[r²SCAN with spin-orbit coupling] trigonal Pb2InS2I [P3m1, No. 156]: share of the conduction edge's spins on one axis in r2SCAN = 64 %, spin splitting at the conduction edge in r2SCAN = 44 meV, share of the valence edge's spins on one axis in r2SCAN = 50 %, spin splitting at the valence edge in r2SCAN = 29 meV, Rashba coefficient of the conduction edge in r2SCAN = 1.09 eV Å
[r²SCAN with spin-orbit coupling] trigonal BaGaGeH [P3m1, No. 156]: share of the conduction edge's spins on one axis in r2SCAN = 50 %, spin splitting at the conduction edge in r2SCAN = 0.000 meV, spin splitting at the valence edge in r2SCAN = 50 meV, Rashba coefficient of the conduction edge in r2SCAN = 0.15 eV Å, valley splitting of the valence edge in r2SCAN = 0.000 meV